crystal & space group & method & cell volume (10 atoms) [Å³] & volume per atom [Å³] \\
\hline
Ba2FeMoO6 & P4/mmm, No. 123 & DFT (r2SCAN) & 131.9 & 13.19 \\